Task: estimate the HSE06 result for NaBaTaReO6 (P4/nmm).
Answer: HSE06 Young's modulus 268 GPa, G_HSE06 105 GPa and bulk modulus 201 GPa